Calculated properties

Experimentally, GaAs (F-43m) at ambient pressure has a longitudinal speed of sound of 5.24 km/s, a transverse speed of sound of 3.35 km/s (single crystal, 300 K, piezoelectrically active shear mode) and a Debye temperature of 350 K. Experimentally, GaAs (sphalerite, F-43m) at ambient pressure has a Poisson's ratio of 0.29. Experimentally, GaAs (zinc blende, F-43m) at ambient pressure has a C44 of 59.4 GPa (300 K). According to PBEsol, zinc-blende GaAs (F-43m) (at 4 GPa) has an elastic stiffness c44 of 58.35 GPa, a VRH Poisson's ratio of 0.280, a longitudinal sound velocity v$_l$ (polycrystalline) of 5.128 km/s, a v$_t$ (polycrystal) of 2.835 km/s and a Θ$_D$ (elastic) of 337.9 K.